First-principles data

crystal, symmetry, method, result
CrNbO₅, "P1, #1", r2SCAN+U+rVV10, unit cell volume (Z = 10) 847.0 Å³
Co₃Ga₂V, "P4/mmm, #123", PBEsol, unit cell volume 68.46 Å³; number of formula units Z 1
InPSr, "Pnma, #62", PBEsol, volume of the unit cell (12 atoms) 322.7 Å³; volume per atom 26.89 Å³
BaIr₂La₄Sn, "I4/mcm, #140", PBE, unit cell volume 966.7 Å³; number of atoms in the cell 32
B₅GaN₅P, "Amm2, #38", PBE+D3(BJ), cell volume 254.3 Å³; number of atoms in the cell 24
RbTa(PO4)2, C2/m, r²SCAN, conventional cell volume 380.4 Å³; number of formula units Z 2; volume per atom 15.85 Å³
HgMg₄STe₄, "R3m, #160", HSE06, unit cell volume (hexagonal axes) 951.4 Å³; number of formula units Z 3
C₃NTi₃V, "I4₁32, #214", r²SCAN, conventional cell volume 616.3 Å³; number of atoms in the cell 64; volume per atom 9.630 Å³
O₅Ta₂, "Cmmm, #65", SevenNet-0+D3(BJ) (machine-learned potential), cell volume (14 atoms) 196.1 Å³
RuSi2, Fm-3m, PBEsol, volume of the unit cell (12 atoms) 178.6 Å³
ordered SnS₀.₅Se₀.₅, "R3̄m, #166", PBE, "unit cell volume (hexagonal axes, 12 atoms) 316.6 Å³; volume per atom 26.38 Å³"
InAl5N6, Cm, PBE, volume of the unit cell (Z = 2) 274.8 Å³; volume per atom 11.45 Å³